First-principles data

Within r2SCAN+rVV10, RhPt2Sn in P4/mmm is found to have a unit cell volume of 62.70 Å³ and a number of atoms in the cell of 4.
cubic PtSi in No. 225 was studied in MACE-MPA-0 (machine-learned potential), where its volume of the unit cell (Z = 4) equals 128.3 Å³.
B2 MgAg in Pm-3m was studied in r2SCAN+D4, where its cell volume V (2 atoms) equals 35.53 Å³.
SrPdP in P63/mmc was studied in MACE-MPA-0 (machine-learned potential), where its volume of the conventional unit cell equals 133.2 Å³ and its number of formula units Z equals 2.
rhombohedral Ni₄PdCo₂ in No. 166 was studied in DFT-r2SCAN, where its unit cell volume (hexagonal axes) equals 238.2 Å³, its number of formula units Z equals 3 and its volume per atom equals 11.34 Å³.
CaMg2As2 in P-3m1 was studied in DFT-r2SCAN, where its unit-cell volume equals 116.6 Å³, its number of formula units Z equals 1 and its volume per atom equals 23.32 Å³.
tetragonal ordered Ba₀.₅Ca₀.₅Pd₂As₂ in No. 139 was studied in MACE-MPA-0 (machine-learned potential), where its unit cell volume equals 414.9 Å³, its number of atoms in the cell equals 20 and its volume per atom equals 20.75 Å³.
zincblende CdTe was studied in SevenNet-0 (machine-learned potential), where its unit cell volume (Z = 4) equals 291.5 Å³ and its volume per atom equals 36.43 Å³.
Within PET-OMat-S+D3(BJ) (machine-learned potential), trigonal Al₃Ga₃TeSe₂S₃ in No. 157 is found to have a conventional cell volume (12 atoms) of 284.2 Å³.
Within MACE-MPA-0+D3(BJ) (machine-learned potential), monoclinic ordered BaSnHf₀.₅Zr₁.₅O₆ in No. 8 is found to have a cell volume of 598.6 Å³, a number of atoms in the cell of 40 and a volume per atom of 14.97 Å³.
beta-quartz SiO₂ was studied in DFT (LDA), where its volume of the unit cell (Z = 3) equals 121.7 Å³.
CrH2 in Fm-3m was studied in DFT-PBE (remark: not the ground state), where its unit-cell volume equals 69.30 Å³ and its number of atoms in the cell equals 12.
tetragonal Lu₄Ac₂O₈IBr in No. 139 was studied in DFT-r2SCAN, where its volume of the conventional unit cell equals 604.5 Å³, its number of formula units Z equals 2 and its volume per atom equals 18.89 Å³.
Within LAK, W in Im-3m is found to have a unit cell volume of 32.33 Å³ and a number of atoms in the cell of 2.
Within DFT-r2SCAN, monoclinic AlInAu₂Zr₂ in No. 6 is found to have a unit cell volume of 519.4 Å³, a number of formula units Z of 4 and a volume per atom of 21.64 Å³.
orthorhombic NiCoFe₂ in No. 47 was studied in MEAM (force field) (remark: doubtful: it relaxed to a cell whose proportions differ from the given one's by over 8%), where its conventional cell volume (Z = 1) equals 45.93 Å³.